First-principles data

- PtPSe4 (space group C2/m): r²SCAN+rVV10 principal component of the electric field gradient at the phosphorus site -2.28 ×10²¹ V/m², η of the EFG at P 0.75
- Ba6PdN (space group C2/m): r²SCAN+rVV10 site-projected magnetic moment of N 0.05 μB
- InGeWO6 (space group P42nm): r²SCAN+U AFM–PM transition temperature TN 23 K, mean-field estimate of the ordering temperature 31 K, Curie-Weiss temperature θCW -34 K, energy span of the magnon dispersion 17 meV, maximum magnon velocity v_max 12 km/s, smallest spin wave velocity 5.3 km/s
- Mn6BGe2 (space group P-62m), +1.5% [11-20] uniaxial strain: PBEsol cell volume per atom 11 Å³ per atom
- NiRhF6 (space group R-3): CHGNet 0.3.0 (machine-learned potential) lowest optical-branch frequency at the BZ center (negative for an imaginary mode) 90.48 1/cm
- Y3Ag2Ga (space group P4/mmm): HSE06 (remark: without LO-TO splitting) maximum zone-center phonon frequency (no LO-TO splitting) 157 1/cm
- La2Si3O9 (space group P63/m), at a temperature of 600 K: r2SCAN κL 1.7 W/m-K, κL (isotopically pure) 1.7 W/m-K, phonon thermal conductivity κph in grains of size 100 nm 1.6 W/m-K, thermal diffusivity due to phonons 0.69 mm²/s, constant-volume volumetric heat capacity ρc_v 2.51 MJ/(m³ K), Cv-weighted anharmonic phonon linewidth as % of frequency 4.4
- inverse Heusler Mn2FeGa (space group F-43m): MACE-MPA-0 (machine-learned potential) lowest optical-branch frequency at the BZ center (negative for an imaginary mode) 179.3 1/cm
- NaCaP3O9 (space group P-1): r2SCAN E_form -2.6 eV per atom
- MoZn2Al (space group P4/mmm), applied [100]–[001] shear of +3%: OFR2 mean density of states in a window of roughly ±0.2 eV centred on EF 0.613 states/eV per atom, Fermi-surface average of vF 3.466 10⁵ m/s, strain energy Es 4.263 meV per atom, τ_shear 3.169 GPa
- Rb2WCl6 (space group C2/m): r²SCAN+U+rVV10 VB1–VB2 splitting in the spin channel of the VBM 0.06 eV
- Sc4CoRh5Sn4 (space group Pm): r2SCAN (remark: doubtful: it includes the strain energy of another functional's geometry) E_form -0.9 eV per atom
- CsDyMnBr6 (space group P312): r²SCAN+U+rVV10 conduction-band density-of-states effective mass 1.4 m₀, effective density of states in the conduction band at 300 K 4.1e+19 cm⁻³, spacing of the two lowest conduction bands in the spin channel of the CBM 0.03 eV, spin splitting between the conduction band edges 0.06 eV, hole eff. mass 7.5 m₀, mh* (DOS) 6.5 m₀
- Sr2IrGa6 (space group P-3m1): r2SCAN Im ε_inter at ħω = 3 eV 13, Im ε_inter at ħω = 5 eV 7.2
- delafossite ScAgO2, (11-20) surface, t_film = 6.4 Å: MGGAC VBM depth below vacuum 5.1 eV
- Sr3Zr2O7 (space group I4/mmm): HSE06 calculated band gap Eg 4.8 eV
- NaAuSe2 (space group P21/c): r2SCAN energy offset between the first and second valence bands 0.00 eV
- Zr2HgAl (space group P4/mmm): PBEsol cell volume per atom 20 Å³ per atom
- HfMnB4 (space group Pbam): r2SCAN cell volume per atom 9 Å³ per atom
- TlMn2S4 (space group P2/m): r2SCAN μ_0M_s 0.51 T, spin polarization at the Fermi level 100 %
- Dy4AsS3 (space group Pm-3m): r²SCAN with the coupling to phonons r2SCAN electronic specific heat coefficient γ, including any spin-orbit correction 10.33 mJ/(mol K²)
- MgVBe2 (space group P3m1): r2SCAN (remark: the magnetic order is undecided) net spin moment 0.0 μ_B/atom
- antiperovskite Ni3ZnC, +1.6% (001) biaxial strain, out-of-plane dimension fixed: CHGNet 0.3.0 (machine-learned potential) lowest optical-branch frequency at the BZ center (negative for an imaginary mode) -32.22 1/cm
- Mg3ZnZr4Rh4 (space group I4mm): r²SCAN+rVV10 cell volume per atom 17 Å³ per atom